Simulation summary

Formula & Symmetry & Functional & Result \\
\hline
Na$_4$ZnTeO$_6$ & No. 5 & r2SCAN & E_above_hull 0.0 meV/atom; cohesive energy of the solid 3.79 eV/atom; ρ$_{calc}$ 4.60 g/cm^3; formation energy with SOC -1.693 eV/atom \\
C$_5$H$_{10}$ClN$_3$ & No. 19 & r²SCAN+rVV10 & E_above_hull 181 meV/atom; cohesive energy of the solid 4.28 eV/atom; ρ$_{calc}$ 1.42 g/cm^3 \\
C4H8AgFN8 & P-1, triclinic & r²SCAN+rVV10 & E_above_hull 123 meV/atom; cohesive energy of the solid 4.43 eV/atom; ρ$_{calc}$ 2.29 g/cm^3 \\
CsBaP$_3$ & No. 12 & r²SCAN+rVV10 & E_above_hull 33 meV/atom; cohesive energy of the solid 3.57 eV/atom; ρ$_{calc}$ 3.80 g/cm^3 \\